Simulation summary

| Formula | Symmetry | Method | Bulk modulus B [GPa] |
|---|---|---|---|
| InF2 | #12 | r2SCAN | 48 |
| MgNiIr4Ga2 | #123 | r2SCAN | 232 |
| Rb2Si4O9 | #2 | r2SCAN | 19 |
| Pb2SiGe3 | P3m1 | PBEsol | 50 |
| Hf6GaSb2 | #189 | r2SCAN | 128 |
| NbMn4Mo5 | #123 | PET-OMat-S (machine-learned potential) | 168 |
| AuCu2Li | #119 | PBEsol | 119 |
| TaPt6Al | #123 | r2SCAN | 261 |